Calculated properties

MS-B86bl run on CuAl₂ in I4/mmm finished: volume of the conventional unit cell = 86.80 Å³, number of atoms in the cell = 6
DFT (PBEsol) run on Na2InAlSe4 in I-4 finished: volume of the conventional unit cell = 444.6 Å³, number of atoms in the cell = 16
r2SCAN+rVV10 run on SnI3 in R-3 finished: volume of the conventional unit cell (hexagonal axes) = 955.9 Å³, number of atoms in the cell = 24
GFN1-xTB (tight binding) run on GeSi3 in P3m1 finished: volume of the conventional unit cell = 90.25 Å³, number of atoms in the cell = 4, volume per atom = 22.56 Å³
r2SCAN meta-GGA run on Ta₂N₃F in C2/m finished: volume of the conventional unit cell (24 atoms) = 331.9 Å³
Stillinger-Weber (force field) run on Cd3HgS4 in P3m1 finished: volume of the conventional unit cell = 398.5 Å³, number of formula units Z = 2
r2SCAN+rVV10 run on K₂AgI₃ in Pnma finished: volume of the conventional unit cell (Z = 4) = 908.6 Å³, volume per atom = 37.86 Å³
r2SCAN+U run on ZnAlCrO₄ in Imma finished: volume of the conventional unit cell (28 atoms) = 276.4 Å³
DFT (PBEsol) run on NH₄At in P4̄3m finished: volume of the conventional unit cell (Z = 1) = 82.34 Å³, volume per atom = 13.72 Å³
rev-vdW-DF2 run on demicheleite-(Cl) (BiSCl) in Pnma finished: volume of the conventional unit cell (12 atoms) = 310.0 Å³
r2SCAN meta-GGA run on Ni₄GeSi₃ in P2₁/m finished: volume of the conventional unit cell = 196.0 Å³, number of formula units Z = 2, volume per atom = 12.25 Å³
r2SCAN+rVV10 run on CaNb₂O₄ in Pbcm finished: volume of the conventional unit cell = 348.9 Å³, number of formula units Z = 4
DFT (PBEsol) run on MgZnSeTe in Cc finished: volume of the conventional unit cell = 435.9 Å³, number of formula units Z = 4
DFT (PBE) run on Au₂TiMoO₆ in P4/mmm finished: volume of the conventional unit cell (10 atoms) = 121.2 Å³
DFT (PBEsol) run on Ca₂IrCuN₂ in Pmmm finished: volume of the conventional unit cell = 93.52 Å³, number of formula units Z = 1, volume per atom = 15.59 Å³
PET-OMAD-S (machine-learned potential) run on HfNb3CN3 in Pm-3m finished: volume of the conventional unit cell (8 atoms) = 86.59 Å³, volume per atom = 10.82 Å³
DFT (PBEsol) run on Si₂GeO₆ in Cc finished: volume of the conventional unit cell (Z = 4) = 474.1 Å³
r2SCAN meta-GGA run on CaC2-II in C2/c finished: volume of the conventional unit cell = 192.9 Å³, number of atoms in the cell = 12
vdW-DF-cx run on AlCu in R3̄m finished: volume of the conventional unit cell (hexagonal axes, Z = 3) = 80.89 Å³, volume per atom = 13.48 Å³
PET-OMAD-S (machine-learned potential) run on β-WB in Cmcm finished: volume of the conventional unit cell = 82.29 Å³, number of formula units Z = 4
DFT (PBEsol) run on MgB2GeN4 in I-42m finished: volume of the conventional unit cell (Z = 2) = 135.3 Å³, volume per atom = 8.456 Å³
DFT (PBEsol) run on In₂GaAl₃Sb₆ in P4̄m2 finished: volume of the conventional unit cell = 369.2 Å³, number of atoms in the cell = 12
r2SCAN meta-GGA run on Rh2Ti2V2N3 in P-3m1 finished: volume of the conventional unit cell (Z = 1) = 97.65 Å³
r2SCAN meta-GGA run on MgOs2P2 in I4/mmm finished: volume of the conventional unit cell = 149.5 Å³, number of formula units Z = 2